Compound	Space group	Case	Method	Result
ZnMg2O3	P-3m1	T = 300 K	r2SCAN	lattice thermal conductivity (a) 14 W/(m K); lattice thermal conductivity (b) 14 W/(m K); lattice thermal conductivity (c) 9.1 W/(m K)
Si7As5	P2/m	(201) surface plane	r2SCAN	surface energy 0.36 J/m2
Ni3Ga2Al	P-3m1	-	r2SCAN	mean interband ε2 from 800 to 2500 nm 2.5
Pt4PdNb5	P4/mmm	-	r2SCAN	colour CIELAB (L*) 83; colour CIELAB (a*) 0.00; colour CIELAB (b*) 7; colour CIELAB (C*) 7
Rb6CdO4	P63mc	-	r2SCAN	energy above hull 0.0 meV/atom; cohesive energy 2.72 eV/atom; density 4.63 g/cm³
CuAt	F-43m	(311) surface plane	r2SCAN+rVV10	surface energy 0.30 J/m2
chalcopyrite CuTlS2	-	-	r2SCAN	percent change of axes for 1 percent of volume (a) 0.33; percent change of axes for 1 percent of volume (c) 0.34
Ga4RhNi2Y	R-3m	-	r2SCAN	interband ε2 (3 eV) 11; interband ε2 (5 eV) 9.0